DFT results

## CdTl3K3F8 [R-3m]
r2SCAN results
electric field gradient V_zz at K: 2.00 ×10²¹ V/m²
η_Q(K): 0.50
K NQCC (absolute value): 2.92 MHz
highest K NQR frequency: 1.52 MHz
electric field gradient V_zz at Tl: 7.99 ×10²¹ V/m²
η_Q(Tl): 0.64

## Co2(OH)3Br [C2/m]
r2SCAN+U results
electric field gradient V_zz at Br: 4.21 ×10²¹ V/m²
η_Q(Br): 0.00
Br NQCC (absolute value): 31.4 MHz
highest Br NQR frequency: 15.7 MHz

## Ga4Cu3Zr2 [Cmce]
r2SCAN results
electric field gradient V_zz at Zr: 7.64 ×10²¹ V/m²
η_Q(Zr): 0.48
Zr NQCC (absolute value): 32.5 MHz
highest Zr NQR frequency: 9.37 MHz

## Al2FeS4 [I-42m]
r2SCAN results
electric field gradient V_zz at Fe: 14.0 ×10²¹ V/m²
η_Q(Fe): 0.01
electric field gradient V_zz at Al: 0.25 ×10²¹ V/m²
η_Q(Al): 0.01
Al NQCC (absolute value): 0.881 MHz
highest Al NQR frequency: 0.264 MHz

## Sn3Ag2I8 [C2/m]
r2SCAN+rVV10 results
electric field gradient V_zz at Ag: 12.8 ×10²¹ V/m²
η_Q(Ag): 0.02

## SrLaSbTe [R3m]
r2SCAN+rVV10 results
electric field gradient V_zz at Te: -2.08 ×10²¹ V/m²
η_Q(Te): 0.00

## PdFeBr7 [Pc]
r2SCAN+U+rVV10 results
electric field gradient V_zz at Fe: 3.24 ×10²¹ V/m²
η_Q(Fe): 0.51

## Sn3Cu2Ca3 [C2/m]
r2SCAN results
electric field gradient V_zz at Cu: 6.39 ×10²¹ V/m²
η_Q(Cu): 0.32
Cu NQCC (absolute value): 34.0 MHz
highest Cu NQR frequency: 17.3 MHz

## TlCdZrF7 [Cmcm]
r2SCAN results
electric field gradient V_zz at Tl: -6.35 ×10²¹ V/m²
η_Q(Tl): 0.68
electric field gradient V_zz at Cd: 3.83 ×10²¹ V/m²
η_Q(Cd): 0.98
electric field gradient V_zz at Zr: -2.35 ×10²¹ V/m²
η_Q(Zr): 0.38

## PbKCsO3 [C2/c]
r2SCAN results
electric field gradient V_zz at Cs: 8.89 ×10²¹ V/m²
η_Q(Cs): 0.49
Cs NQCC (absolute value): 0.737 MHz
highest Cs NQR frequency: 0.154 MHz
electric field gradient V_zz at K: 1.97 ×10²¹ V/m²
η_Q(K): 0.66

## Ag3GeBr2F6 [C2/m]
r2SCAN results
electric field gradient V_zz at Ge: -2.23 ×10²¹ V/m²
η_Q(Ge): 0.59
Ge NQCC (absolute value): 10.6 MHz
highest Ge NQR frequency: 1.71 MHz
electric field gradient V_zz at Br: 22.5 ×10²¹ V/m²
η_Q(Br): 0.21

## C14H18Cl2N6O6 [P-1]
r2SCAN+rVV10 results
electric field gradient V_zz at Cl: 34.2 ×10²¹ V/m²
η_Q(Cl): 0.15
Cl NQCC (absolute value): 67.6 MHz
highest Cl NQR frequency: 33.9 MHz

## Y3N2S [P-3m1]
r2SCAN results
electric field gradient V_zz at N: 0.32 ×10²¹ V/m²
η_Q(N): 0.00
N NQCC (absolute value): 0.157 MHz
highest N NQR frequency: 0.118 MHz
electric field gradient V_zz at S: 2.24 ×10²¹ V/m²
η_Q(S): 0.00

## NiLaSb [P63mc]
r2SCAN results
electric field gradient V_zz at La: -2.85 ×10²¹ V/m²
η_Q(La): 0.00
La NQCC (absolute value): 14.2 MHz
highest La NQR frequency: 3.05 MHz
electric field gradient V_zz at Ni: 5.15 ×10²¹ V/m²
η_Q(Ni): 0.00

## Sc3Au4Zn2In2 [P-3m1]
r2SCAN results
electric field gradient V_zz at Zn: 6.33 ×10²¹ V/m²
η_Q(Zn): 0.00
Zn NQCC (absolute value): 18.7 MHz
highest Zn NQR frequency: 5.60 MHz
electric field gradient V_zz at In: 1.17 ×10²¹ V/m²
η_Q(In): 0.00

## C15H10ClNO [P-1]
r2SCAN+rVV10 results
electric field gradient V_zz at O: 17.0 ×10²¹ V/m²
η_Q(O): 0.28
O NQCC (absolute value): 10.5 MHz
highest O NQR frequency: 3.10 MHz
electric field gradient V_zz at N: 12.0 ×10²¹ V/m²
η_Q(N): 0.65